First-principles data

Formula	Functional	Remark	Result
I-42m Cu2WS4(001) on I-42m NiSi3P4(100)	r2SCAN+rVV10	-	work of separation per unit area 0.08 J/m^2; closest atomic contact across the interface 3.21 Å; interface dipole potential -0.11 eV
WC-type MoP(0001) on a tetragonal Bi2O2Se(112) substrate	r2SCAN+rVV10	this method failed a lab check: work of separation	work of separation per unit area 2.66 J/m^2
monoclinic Ba3As14(010) on a CaFe2O4-type SrY2O4(001) substrate	r2SCAN+rVV10	-	work of separation per unit area 0.86 J/m^2; closest atomic contact across the interface 2.56 Å; interface dipole potential 1.40 eV
L12 VRh3(100) on a TaN(10-11) [P-6m2] substrate	r2SCAN+rVV10	-	work of separation per unit area 5.09 J/m^2; closest atomic contact across the interface 2.37 Å; Φ(VRh3) − Φ(TaN) 0.74 eV
hexagonal Co(0001) on a hexagonal Ti5Si3(0001) substrate	r2SCAN+rVV10	-	work of separation per unit area 4.21 J/m^2; closest atomic contact across the interface 2.27 Å; Φ(Co) − Φ(Ti5Si3) 0.64 eV
Bi(0001) deposited on Al2O3(01−12) (corundum type)	r2SCAN+rVV10	this method failed a lab check: a work of adhesion's change between two substrates	interface separation energy 0.39 J/m^2; min(W_sep, 2γ_metal) 0.39 J/m^2; equilibrium contact angle 76 deg
cubic HfC(100) on a β′-NbRu(101) substrate, lattice match 3	r2SCAN+rVV10	-	work of separation per unit area 3.41 J/m^2; closest atomic contact across the interface 2.13 Å; Φ(HfC) − Φ(NbRu) -0.216 eV
Nb(110) deposited on Ti-terminated 312 MAX-type Ti3AlC2(0001)	r2SCAN+rVV10	-	interface separation energy 4.39 J/m^2; min(W_sep, 2γ_metal) 4.39 J/m^2; equilibrium contact angle 39 deg; vertical distance across the interface 2.55 Å